Calculated properties

Formula; Space group; Case; Method; Remark; Result
Ti3RhIr8; P2/m; -; HSE12s; -; mean density of states in a window of roughly ±0.4 eV centred on E_F 0.540 states/eV per atom
bixbyite In2O3; Ia-3; Co on In's site, site 8a at 0 0 0; r²SCAN with HSE06 band edges; further charges may be stable; "number of unpaired electrons in the +2 charge state 2; number of unpaired electrons in the +1 charge state 1; number of unpaired electrons in the 0 charge state 0.00"
NiPtSb; P21/m; -; r²SCAN; -; E_f -0.2 eV/atom
orthorhombic Cr₆BC₃; Amm2; -; r²SCAN; -; "electric field gradient (EFG) V_zz at boron nuclei 0.32 ×10²¹ V/m²; quadrupole asymmetry parameter for boron 0.46; abs(C_Q) for B 0.315 MHz; highest zero-field quadrupole resonance frequency of the B nuclei 0.163 MHz"
tetragonal Sr₂RuAgN; P4/mmm; -; r²SCAN; -; "avg. Bader charge (Sr) 1.36 e; avg. Bader charge (Ru) -0.31 e; avg. Bader charge (Ag) -0.99 e; avg. Bader charge (N) -1.42 e"
BaMgZnGa2; F222; -; MACE-MPA-0 (machine-learned potential); -; "G_H 22.67 GPa; polycrystalline Young's modulus (Hill) 56.34 GPa; maximum phonon frequency at Γ (simulation cell) 221.7 cm⁻¹; relative energy vs. I4̄m2 ordering -3.719 meV/atom; ν (Hill average) 0.243; longitudinal sound velocity v_l (polycrystalline) 3.663 km/s"
parahopeite (Zn₃(PO₄)₂·4H₂O); -; -; r²SCAN; -; "effective hole mass along a direction 6° from the a axis 4.6 mₑ; hole effective mass m_h* at 19° to the [011̄] axis 13 mₑ; hole effective mass m_h* at 10° to the [011] axis 15 mₑ"
monoclinic BaUTiO₆; P2₁/c; -; r²SCAN; -; "avg. Bader charge (Ba) 1.69 e; avg. Bader charge (U) 3.02 e; avg. Bader charge (Ti) 2.22 e; avg. Bader charge (O) -1.16 e"
hexagonal CaCu₆Ga₄; P6̄m2; -; r²SCAN; -; DOS at the Fermi level 0.34 per eV per atom
SrCaO4; C2; -; PET-OMat-S (machine-learned potential); -; "lowest optical phonon frequency at Γ (imaginary shown as negative) 124.8 cm⁻¹; directionally averaged lattice thermal conductivity κ_L at 300 K 4.863 W/(m·K); isotropic average of the lattice thermal conductivity tensor at 300 K in the absence of isotopic disorder 4.882 W/(m·K)"
wurtzite-stannite Cu₂MnGeSe₄; -; for T = 300 K; r²SCAN; -; "3rd-order/2nd-order force ratio in percent for thermal displacements with classical statistics 23; percentage contribution of four-phonon processes to the scattering of heat-carrying phonons 13; wave-like tunneling share of κ_L in percent 3"
cubic Cu₃NiSe₄; P4̄3m; -; r²SCAN; -; DOS at the Fermi level 0.79 per eV per atom
Li7NbO6; R3; F on O's site, site 9b at 0.05 0.68 0.1, in the growth that favours it most; r²SCAN with HSE06 band edges; "further charges may be stable; The perfect crystal gains by a distortion that a defect or a carrier set off in another calculation, so it is probably unstable at 0 K, and these numbers are for the undistorted form"; midgap formation energy -0.35 eV
tetragonal Ru₂ZrGa; P4/mmm; 99Ru Mössbauer effect; r²SCAN; -; "Ru isomer shift relative to Ru metal -0.37 mm/s; eQV_zz(Ru) -0.37 mm/s; electric field gradient (EFG) V_zz at ruthenium nuclei -4.75 ×10²¹ V/m²; quadrupole asymmetry parameter for ruthenium 0.00"
DyNiAl; P-62m; -; r²SCAN; -; "Dy 5d PDOS at E_F (states/eV/Dy atom) 0.85; Ni 3d PDOS at E_F (states/eV/Ni atom) 0.50; Al 3p PDOS at E_F (states/eV/Al atom) 0.70"
rhombohedral Ba₆RhPd₂Au; R3; -; r²SCAN; -; E_f -0.4 eV/atom
rhombohedral In₆TeO₁₂; R3̄; V(O), Wyckoff position 18f (0.02, 0.22, 0.4), at the chemical potential limit most favorable to the defect; r²SCAN with HSE06 band edges; further charges may be stable; "formation energy E_f of the defect with charge +2 for a Fermi level at the top of the valence band -3.20 eV; formation energy E_f of the defect with charge +1 for a Fermi level at the top of the valence band -0.41 eV; formation energy E_f of the defect with charge 0 for a Fermi level at the top of the valence band 2.37 eV"
hexagonal Gd₃Pt₂In₃; P6̄2m; -; r²SCAN; -; "abs(C_Q) for In 191 MHz; highest zero-field quadrupole resonance frequency of the In nuclei 31.2 MHz"
trigonal ordered Hf₀.₈Ti₀.₂S₁.₂Se₀.₈; P3m1; -; HLE17; -; calculated VBM–CBM gap 0.5 eV
tetragonal Rb₃Au₂Br; I4/mmm; -; r²SCAN; -; calculated VBM–CBM gap 3.0 eV
trigonal Rh₂In₂Sn; P3̄m1; -; vdW-DF; -; mean density of states in a window of roughly ±0.2 eV centred on E_F 0.615 states/eV per atom
CaMg3Cu; Cmmm; -; r²SCAN; -; "stiffness coefficient c11 66.8 GPa; stiffness coefficient c12 17.7 GPa; stiffness coefficient c13 41.3 GPa; stiffness coefficient c22 64.0 GPa; stiffness coefficient c23 29.7 GPa; stiffness coefficient c33 57.9 GPa"
triclinic Ag₃InF₈; P1; -; PBEsol+U; -; "high-frequency dielectric constant 3.18; ε_ion 2.51; optical refractive index 1.78; optical birefringence 0.314; sub-bandgap reflectance 0.079; α_el 21.4 Å³ per formula unit"
rock-salt strontium monosulfide; -; Cl(S); HSE; -; "(0/+) thermodynamic transition level above the valence band edge 3.39 eV; (0/+) thermodynamic transition level below the conduction band edge 0.05 eV"
LaMn4Al8; I4/mmm; -; r²SCAN; -; "nearest-neighbour Mn–Mn distance 2.57 Å; first-neighbor distance r(Mn–Al) 2.61 Å; first-neighbor distance r(La–Al) 3.13 Å"
tetragonal Ba₂In₇Ge; P4̄m2; -; r²SCAN; -; "hyperbolic window width 0.00 eV; mean interband ε″ (800–2500 nm) 31"
Fm-3m Li2Se(111) on R-3m SnSb2Te4(0001); -; -; r²SCAN+rVV10 with HSE06 band edges; -; "ΔE_v (Li₂Se relative to SnSb₂Te₄) -0.52 eV; ΔE_c (Li₂Se relative to SnSb₂Te₄) 2.94 eV"
ZrTi2Pt3Si3; P3m1; -1% biaxial strain in the (0001) plane; GGA-PBEsol; -; "lowest optical phonon frequency at Γ (imaginary shown as negative) 75.89 cm⁻¹; one-third of the trace of the high-frequency dielectric tensor 17.51; static refractive index n(0) averaged over directions 4.184"
ScGe₂(010) [Cmcm] on a CeO₂(110) [Fm3̄m] substrate; -; -; r²SCAN+rVV10; -; "smallest cross-interface atomic separation 1.98 Å; dipole-induced potential shift at the interface -0.533 eV"
Mg2MnVO6; P1; -; r²SCAN+SOC; -; "local orbital moment on Mn with [−0.71 1 −0.56] as the spin quantisation axis -0.022 μB; local orbital moment on V with [−0.71 1 −0.56] as the spin quantisation axis -0.005 μB"
triclinic C₉H₆N₂OS₂; P1̄; -; r²SCAN+rVV10; -; E_f -0.1 eV/atom
tetragonal Ti₅ZnGa₄; P4/mmm; -; r²SCAN; -; "per-atom electron population of the occupied Ti(3d) states 3.0; centroid of the occupied Ti 3d PDOS (E_F = 0) -1.59 eV; per-atom electron population of the occupied Zn(3d) states 9.9; centroid of the occupied Zn 3d PDOS (E_F = 0) -7.29 eV; per-atom electron population of the occupied Ga(4s) states 1.1; centroid of the occupied Ga 4s PDOS (E_F = 0) -7.03 eV"